DFT results

## Cd6Se2TeS3 (P1)
PET-MAD-S 1.6 (machine-learned potential) results
unit cell volume (12 atoms): 335.7 Å³

## Cs3P11 (R32)
r2SCAN+rVV10 results
unit cell volume (hexagonal axes, Z = 3): 1470 Å³

## ordered Ga0.5Al0.5As (P3m1)
DFT-PBEsol results
unit cell volume (4 atoms): 91.01 Å³

## ordered In0.75Ga0.25Sb (P-43m)
DFT-PBE results
unit cell volume (8 atoms): 282.5 Å³

## ZrTiSe2Te2 (P2/m)
rVV10 results
unit cell volume: 163.1 Å³
number of formula units Z: 1

## Au3InSb2 (Cmcm)
DFT-PBEsol results
unit cell volume: 545.9 Å³
number of formula units Z: 4

## Ga3AlP2As2 (Fmm2)
PET-OMat-S (machine-learned potential) results
unit cell volume (32 atoms): 711.8 Å³
volume per atom: 22.24 Å³

## PbBrCl (P21/m)
optPBE-vdW results
unit cell volume: 193.2 Å³
number of formula units Z: 2

## clinopyroxene LiCrGe2O6 (P2_1/c)
r2SCAN+U results
unit cell volume (40 atoms): 434.0 Å³

## RhAuCd4 (P4/mmm)
DFT-HSE06 results
unit cell volume: 134.7 Å³
number of formula units Z: 1

## RuPt (P4/nmm)
DFT-PBEsol results
unit cell volume (4 atoms): 56.67 Å³
volume per atom: 14.17 Å³

## Rb2HfCl2I4 (C2/m)
DFT-r2SCAN results
unit cell volume (Z = 2): 694.9 Å³

## Sr3HfSn2S9 (Cmmm)
DFT-PBEsol results
unit cell volume: 731.3 Å³
number of formula units Z: 2

## black elemental phosphorus
r2SCAN+rVV10 results
unit cell volume (8 atoms): 157.8 Å³

## Sc5SbSe5 (C2/m)
MACE-MPA-0 (machine-learned potential) results
unit cell volume (22 atoms): 508.4 Å³
volume per atom: 23.11 Å³

## ScHfMo4 (F-43m)
DFT-r2SCAN results
unit cell volume (24 atoms): 431.2 Å³

## AsTe2 (C2/m)
PET-OMat-S (machine-learned potential) results
unit cell volume: 360.7 Å³
number of atoms in the cell: 12
volume per atom: 30.06 Å³

## Ta5Re3 (Im-3m)
DFT-r2SCAN results
unit cell volume (16 atoms): 264.3 Å³
volume per atom: 16.52 Å³

## double perovskite barium yttrium tantalate (Fm-3m)
PET-OMAD-S+D3(BJ) (machine-learned potential) results
unit cell volume: 585.6 Å³
number of atoms in the cell: 40
volume per atom: 14.64 Å³

## NaCaB5O9 (P2_1/c)
DFT-r2SCAN results
unit cell volume: 657.3 Å³
number of atoms in the cell: 64
volume per atom: 10.27 Å³

## PbMgSe2 (Cm)
DFT-PBEsol results
unit cell volume (32 atoms): 780.0 Å³

## BaCu2As2 (I4/mmm)
DFT-PBEsol results
unit cell volume: 198.4 Å³
number of formula units Z: 2
volume per atom: 19.84 Å³

## lanthanum lutetium oxide (LaLuO3) (P3m1)
DFT-PBE results
unit cell volume: 73.57 Å³
number of atoms in the cell: 5

## HfPtZn2 (F-43m)
DFT-PBEsol results
unit cell volume: 249.6 Å³
number of formula units Z: 4
volume per atom: 15.60 Å³